1T-PtS2 [P-3m1] / PBEsol, with HSE06's band energies / weighted hole mobility: 150 cm²/(V s) / hole mobility in the basal plane, where the crystal is tetragonal, trigonal or hexagonal: 300 cm²/(V s)